DFT results

* tetragonal Mg₂GaSn [P4/mmm, tetragonal]: DFT (r2SCAN) E_hull 105 meV atom⁻¹, atomisation energy per atom 2.48 eV/atom, electronic DOS g(EF) 0.35 per eV per atom, Sommerfeld constant without mass enhancement 3.24 mJ/(mol K²), density 4.68 g/cc, E_form (SOC) -0.099 eV/atom
* monoclinic YZnGa₃ [C2, monoclinic]: DFT (r2SCAN) E_hull 36 meV atom⁻¹, atomisation energy per atom 3.29 eV/atom, electronic DOS g(EF) 0.22 per eV per atom, Sommerfeld constant without mass enhancement 2.55 mJ/(mol K²), density 6.55 g/cc
* monoclinic Tm₂YIn₃Te₆ [C2/m, monoclinic]: r²SCAN+rVV10 (remark: 4f levels left out) E_hull 22 meV atom⁻¹, electronic DOS g(EF) 0.012 per eV per atom, Sommerfeld constant without mass enhancement 0.4 mJ/(mol K²), density 6.50 g/cc, E_form (SOC) -1.105 eV/atom
* orthorhombic Sc₃Ni₄Ge₄ [Immm, orthorhombic]: DFT (r2SCAN) E_hull 0.0 meV atom⁻¹, atomisation energy per atom 4.97 eV/atom, electronic DOS g(EF) 0.46 per eV per atom, Sommerfeld constant without mass enhancement 12.0 mJ/(mol K²), density 6.68 g/cc
* tetragonal VCr₇ [I4/mmm, tetragonal]: DFT (r2SCAN) E_hull 12 meV atom⁻¹, atomisation energy per atom 3.62 eV/atom, electronic DOS g(EF) 0.43 per eV per atom, Sommerfeld constant without mass enhancement 8.08 mJ/(mol K²), density 6.65 g/cc
* monoclinic SnTe₅ [C2/m, monoclinic]: r²SCAN+rVV10 E_hull 60 meV atom⁻¹, atomisation energy per atom 2.70 eV/atom, electronic DOS g(EF) 0.21 per eV per atom, Sommerfeld constant without mass enhancement 2.88 mJ/(mol K²), density 6.33 g/cc, E_form (SOC) -0.033 eV/atom
* Y2Pd4ZnAl3 [P-4m2]: DFT (r2SCAN) E_hull 54 meV atom⁻¹, atomisation energy per atom 4.52 eV/atom, electronic DOS g(EF) 0.64 per eV per atom, Sommerfeld constant without mass enhancement 15.0 mJ/(mol K²), density 6.79 g/cc
* orthorhombic La₄PdPt₃ [Pmm2, orthorhombic]: DFT (r2SCAN) E_hull 0.0 meV atom⁻¹, atomisation energy per atom 5.78 eV/atom, electronic DOS g(EF) 0.73 per eV per atom, Sommerfeld constant without mass enhancement 13.68 mJ/(mol K²), density 10.21 g/cc, E_form (SOC) -1.142 eV/atom
* hexagonal LaPdAs [P6₃/mmc, hexagonal]: DFT (r2SCAN) E_hull 0.0 meV atom⁻¹, atomisation energy per atom 5.03 eV/atom, electronic DOS g(EF) 0.11 per eV per atom, Sommerfeld constant without mass enhancement 0.81 mJ/(mol K²), density 7.90 g/cc
* ScPd2Si2 [Cmc21]: DFT (r2SCAN) E_hull 23 meV atom⁻¹, atomisation energy per atom 5.14 eV/atom, electronic DOS g(EF) 0.46 per eV per atom, Sommerfeld constant without mass enhancement 5.40 mJ/(mol K²), density 6.52 g/cc
* tetragonal Ca₂Pd₂Cu₄P₅ [I4/mmm, tetragonal]: DFT (r2SCAN) E_hull 23 meV atom⁻¹, atomisation energy per atom 4.09 eV/atom, electronic DOS g(EF) 0.26 per eV per atom, Sommerfeld constant without mass enhancement 7.9 mJ/(mol K²), density 5.80 g/cc
* rhombohedral FeCo₇ [R-3m, rhombohedral]: DFT (r2SCAN) E_hull 7 meV atom⁻¹, atomisation energy per atom 4.77 eV/atom, electronic DOS g(EF) 0.85 per eV per atom, Sommerfeld constant without mass enhancement 16.08 mJ/(mol K²), density 8.79 g/cc
* rhombohedral Ag₆Ga₂Al₃ [R-3m, rhombohedral]: DFT (r2SCAN) E_hull 54 meV atom⁻¹, atomisation energy per atom 3.05 eV/atom, electronic DOS g(EF) 0.30 per eV per atom, Sommerfeld constant without mass enhancement 7.7 mJ/(mol K²), density 7.85 g/cc
* monoclinic Ca₂Cu₂Si [C2/c, monoclinic]: DFT (r2SCAN) E_hull 27 meV atom⁻¹, atomisation energy per atom 3.65 eV/atom, electronic DOS g(EF) 0.25 per eV per atom, Sommerfeld constant without mass enhancement 2.95 mJ/(mol K²), density 4.01 g/cc
* tetragonal Sc₃CoCu₂ [P4/mmm, tetragonal]: DFT (r2SCAN) E_hull 0.0 meV atom⁻¹, atomisation energy per atom 4.39 eV/atom, electronic DOS g(EF) 0.61 per eV per atom, Sommerfeld constant without mass enhancement 8.64 mJ/(mol K²), density 5.38 g/cc
* orthorhombic Ba₄Al₃Si [Pmm2, orthorhombic]: DFT (r2SCAN) E_hull 68 meV atom⁻¹, atomisation energy per atom 3.24 eV/atom, electronic DOS g(EF) 0.33 per eV per atom, Sommerfeld constant without mass enhancement 6.24 mJ/(mol K²), density 3.73 g/cc
* cubic TiWMoCr [F-43m, cubic]: DFT (r2SCAN) E_hull 102 meV atom⁻¹, atomisation energy per atom 5.43 eV/atom, electronic DOS g(EF) 0.79 per eV per atom, Sommerfeld constant without mass enhancement 7.48 mJ/(mol K²), density 10.54 g/cc, E_form (SOC) 0.020 eV/atom
* hexagonal Y₁₀Bi₃Sb₃ [P-62m, hexagonal]: r²SCAN+rVV10 E_hull 3 meV atom⁻¹, atomisation energy per atom 4.72 eV/atom, electronic DOS g(EF) 0.59 per eV per atom, Sommerfeld constant without mass enhancement 22.2 mJ/(mol K²), density 6.97 g/cc, E_form (SOC) -0.985 eV/atom
* tetragonal Y₄Bi₂N [I4/mmm, tetragonal]: r²SCAN+rVV10 E_hull 103 meV atom⁻¹, atomisation energy per atom 5.04 eV/atom, electronic DOS g(EF) 0.71 per eV per atom, Sommerfeld constant without mass enhancement 11.69 mJ/(mol K²), density 7.41 g/cc, E_form (SOC) -1.125 eV/atom
* Sc3MgAu2 [Pmc21]: DFT (r2SCAN) E_hull 18 meV atom⁻¹, atomisation energy per atom 4.11 eV/atom, electronic DOS g(EF) 0.63 per eV per atom, Sommerfeld constant without mass enhancement 8.88 mJ/(mol K²), density 7.36 g/cc, E_form (SOC) -0.709 eV/atom
* tetragonal LaMg₈Ag₄ [I4/mmm, tetragonal]: DFT (r2SCAN) E_hull 2 meV atom⁻¹, atomisation energy per atom 2.43 eV/atom, electronic DOS g(EF) 0.54 per eV per atom, Sommerfeld constant without mass enhancement 16.5 mJ/(mol K²), density 4.61 g/cc
* monoclinic Y₂Co₂Ga [C2/c, monoclinic]: DFT (r2SCAN) E_hull 91 meV atom⁻¹, atomisation energy per atom 4.41 eV/atom, electronic DOS g(EF) 0.71 per eV per atom, Sommerfeld constant without mass enhancement 8.35 mJ/(mol K²), density 6.57 g/cc
* rhombohedral Sr₂Pd₆GaP [R-3m, rhombohedral]: DFT (r2SCAN) E_hull 38 meV atom⁻¹, atomisation energy per atom 4.19 eV/atom, electronic DOS g(EF) 0.07 per eV per atom, Sommerfeld constant without mass enhancement 1.7 mJ/(mol K²), density 7.47 g/cc
* tetragonal SrMgAu₂Sn [I-4m2, tetragonal]: DFT (r2SCAN) E_hull 74 meV atom⁻¹, atomisation energy per atom 3.38 eV/atom, electronic DOS g(EF) 0.56 per eV per atom, Sommerfeld constant without mass enhancement 6.55 mJ/(mol K²), density 8.59 g/cc, E_form (SOC) -0.673 eV/atom
* TaSeS [R3m]: r²SCAN+rVV10 E_hull 7 meV atom⁻¹, electronic DOS g(EF) 0.53 per eV per atom, Sommerfeld constant without mass enhancement 3.75 mJ/(mol K²), density 7.68 g/cc, E_form (SOC) -1.067 eV/atom
* orthorhombic PdPt₅Sb₂ [Pbam, orthorhombic]: DFT (r2SCAN) E_hull 101 meV atom⁻¹, atomisation energy per atom 4.89 eV/atom, electronic DOS g(EF) 0.47 per eV per atom, Sommerfeld constant without mass enhancement 8.96 mJ/(mol K²), density 16.05 g/cc, E_form (SOC) -0.151 eV/atom
* tetragonal Zr₂AuAl₂ [P4/mbm, tetragonal]: DFT (r2SCAN) E_hull 7 meV atom⁻¹, atomisation energy per atom 5.04 eV/atom, electronic DOS g(EF) 0.27 per eV per atom, Sommerfeld constant without mass enhancement 3.20 mJ/(mol K²), density 7.66 g/cc, E_form (SOC) -0.658 eV/atom
* cubic Hf₃TaN [Pm-3m, cubic]: DFT (r2SCAN) E_hull 82 meV atom⁻¹, atomisation energy per atom 7.13 eV/atom, electronic DOS g(EF) 0.50 per eV per atom, Sommerfeld constant without mass enhancement 5.90 mJ/(mol K²), density 13.86 g/cc, E_form (SOC) -0.763 eV/atom
* hollandite KRu₄O₈: DFT (r2SCAN) E_hull 0.0 meV atom⁻¹, atomisation energy per atom 5.01 eV/atom, electronic DOS g(EF) 0.30 per eV per atom, Sommerfeld constant without mass enhancement 9.4 mJ/(mol K²), density 6.17 g/cc
* triclinic CuV₆O₁₅ [P-1, triclinic]: DFT (r2SCAN) E_hull 6 meV atom⁻¹, atomisation energy per atom 5.76 eV/atom, electronic DOS g(EF) 0.09 per eV per atom, Sommerfeld constant without mass enhancement 4.8 mJ/(mol K²), density 3.88 g/cc
* cubic UNpFeIr [F-43m, cubic]: DFT (r2SCAN) E_hull 10 meV atom⁻¹, atomisation energy per atom 5.78 eV/atom, electronic DOS g(EF) 0.49 per eV per atom, Sommerfeld constant without mass enhancement 4.60 mJ/(mol K²), density 17.75 g/cc, E_form (SOC) -0.382 eV/atom
* hexagonal Mn₃N [P6₃22, hexagonal]: DFT (r2SCAN) E_hull 45 meV atom⁻¹, atomisation energy per atom 3.95 eV/atom, electronic DOS g(EF) 0.46 per eV per atom, Sommerfeld constant without mass enhancement 4.36 mJ/(mol K²), density 6.29 g/cc